With DFT (r2SCAN), we obtain for Co1 Mo1 Ti4 (P3m1, No. 156) a unit cell volume of 92.34 Å³ and a number of atoms in the cell of 6.
Calculations on Bi2 Ge1 Te4 (R-3m, No. 166) with r²SCAN+rVV10 yield a unit cell volume (hexagonal axes, Z = 3) of 682.3 Å³.
With MACE-MPA-0 (machine-learned potential), we obtain for Gd1 Lu1 O3 (Pnma, No. 62) a unit cell volume of 276.6 Å³ and a number of atoms in the cell of 20.
Calculations on LaAuSi (P63mc) with DFT-PBEsol yield a unit cell volume (Z = 2) of 135.6 Å³.
Calculations on Co2 Cu2 Ni1 Ta1 (Imm2, No. 44) with DFT (r2SCAN) yield a unit cell volume (Z = 2) of 144.6 Å³ and a volume per atom of 12.05 Å³.
With DFT (r2SCAN), we obtain for C7 Pt2 Ta8 (P-3m1, No. 164) a unit cell volume of 206.7 Å³ and a number of atoms in the cell of 17.
Calculations on epsilon-indium(II) selenide with PBE+D3(BJ) yield a unit cell volume of 232.2 Å³ and a number of formula units Z of 4.
With DFT (LDA), we obtain for Zr2MoIn (P4/mmm) a unit cell volume (Z = 1) of 76.69 Å³.
Calculations on CH2BPS (P3m1) with r²SCAN+rVV10 yield a unit cell volume (6 atoms) of 71.76 Å³.
With DFT (r2SCAN), we obtain for F8 Re1 Ti1 (Cmmm, No. 65) a unit cell volume (20 atoms) of 244.8 Å³.
With DFT (LDA), we obtain for HfZrB2 (P4/mmm) a unit cell volume (4 atoms) of 54.94 Å³.
With DFT-PBEsol, we obtain for SnZn3S2Se2 (Cmm2) a unit cell volume (16 atoms) of 361.4 Å³.
With DFT (r2SCAN), we obtain for Br3 Ge2 O1 Y1 (P-3m1, No. 164) a unit cell volume (Z = 2) of 370.9 Å³.
With rev-vdW-DF2, we obtain for SnZrSe4 (P-3m1) a unit cell volume (Z = 2) of 309.4 Å³.
Calculations on Al2 Mo2 Ta1 W3 (C2, No. 5) with DFT (r2SCAN) yield a unit cell volume of 249.8 Å³ and a number of formula units Z of 2.
With PET-OMAD-S (machine-learned potential), we obtain for SiSn (P3m1) a unit cell volume (38 atoms) of 1022 Å³.